[PET-OMAD-S (machine-learned potential)] MoW2ZrSe5S3 (space group Pm) (remark: doubtful: it includes the strain energy of another functional's geometry): energy of mixing from ZrW2MoS8 and ZrW2MoSe8 in the Pmm2 structure = 4.401 meV/atom
[GGA-PBEsol] GaCu9Sc2 (space group P4/mmm): lowest optical phonon at the zone centre (negative if imaginary) = 55.73 cm⁻¹
[TM] RbPSSe2 (space group Immm): volume = 28.7 Å³ per atom
[r²SCAN] In4Ni2Y (space group Pnma): formation energy = -0.37 eV per atom
[r²SCAN+rVV10] MoAu2S4 (space group C2/m): calculated band gap = 0.36 eV
[r²SCAN] 2H-GaCuO2, evaluated at temperature T = 600 K: frequency below which heat is carried in 100 nm grains (50%) = 122 cm-1, frequency below which heat is carried in 100 nm grains (90%) = 315 cm-1
[HSE06 + spin-orbit coupling] Zn2SnF6 (space group P-31m), holes: highest power factor over relaxation time (300 K) = 8.4 ×10¹⁰ W/(m K² s), highest power factor over relaxation time (600 K) = 23 ×10¹⁰ W/(m K² s), highest power factor over relaxation time (900 K) = 38 ×10¹⁰ W/(m K² s)
[r²SCAN] Mn3Si (space group Fm-3m): vibrational free energy (50 K) = 46 meV/atom, vibrational free energy (100 K) = 44 meV/atom, vibrational free energy (200 K) = 34 meV/atom, vibrational free energy (298 K) = 14 meV/atom, vibrational free energy (600 K) = -88 meV/atom, vibrational free energy (1000 K) = -281 meV/atom
[r²SCAN+rVV10] LaY2ScSe6 (space group R3), at 600 K: lattice thermal conductivity within one 100 nm grain (a) = 0.72 W/(m K), lattice thermal conductivity within one 100 nm grain (b) = 0.72 W/(m K), lattice thermal conductivity within one 100 nm grain (c) = 0.90 W/(m K)
[r²SCAN] ScTi2N2 (space group Immm): nearest neighbours (Ti–N) = 2.07 Å, nearest neighbours (Sc–N) = 2.24 Å
[r²SCAN] AlRuNiY2 (space group Imm2): nearest neighbours (Ni–Al) = 2.49 Å, nearest neighbours (Ru–Al) = 2.54 Å, nearest neighbours (Y–Ni) = 2.90 Å
[HSE] Pt2ZnO6 (space group P-31m): sizes of the largest moments within atomic spheres (O) = 0.24 μB, sizes of the largest moments within atomic spheres (Pt) = 0.21 μB